Computed values

compound & theory & remark & valence band step from the substrate to the film [eV] & conduction band step from the substrate to the film [eV] \\
\hline
Fm-3m CaO(100)/R-3c AlF3(01-12) & r²SCAN+rVV10 with HSE06 band edges & - & 8.18 & 2.75 \\
F-43m CdSe(100)/P6_3cm GdInO3(10-10) & r²SCAN+rVV10 with HSE06 band edges & 4f levels left out & 1.40 & -0.75 \\
F-43m CuBr(110)/F-43m SiGe(110) & r²SCAN+rVV10 with dielectric-dependent hybrid r²SCAN band edges & not checked against measurements & -1.05 & 0.61 \\
Pnma ScAlO3(100)/I4/mmm Sr4As2O(001) & r²SCAN+rVV10 with HSE06 band edges & - & -3.40 & 1.39 \\
F-43m ZnTe(111)B/P-3m1 CaCd2As2(0001) & r²SCAN+rVV10 with HSE06 band edges & - & -1.03 & 0.103 \\
I4_1/amd HfSiO4(101)/F-43m GaN(110) & r²SCAN+rVV10 with HSE06 band edges & - & -2.30 & 1.99 \\
P-3m1 SnS2(0001)/P-3m1 ZrSe2(0001) & r²SCAN+rVV10 with HSE06 band edges & - & -1.45 & -0.0171 \\
F-43m BAs(111)B on P3121 BaZnO2(10-10) & r²SCAN+rVV10 with HSE06 band edges & - & 3.21 & 0.99 \\
Fm-3m BaSe(100) on P21/m Zn3Mo2O9(001) & r²SCAN+rVV10 with HSE06 band edges & - & 2.11 & 0.370 \\
Fm-3m SrSe(100)/P-4m2 InGaAs2(100) [zincblende (110)] & r²SCAN+rVV10 with HSE06 band edges & - & -1.17 & 1.21 \\
F-43m SiGe(110) on P-4m2 InGaP2(100) [zincblende (110)] & r²SCAN+rVV10 with HSE06 band edges & not checked against measurements & 0.59 & -0.18 \\
Fm-3m NaCl(110) on P63/m Si3N4(10-10), fit 2 & r²SCAN+rVV10 with HSE06 band edges & - & -1.22 & -0.326 \\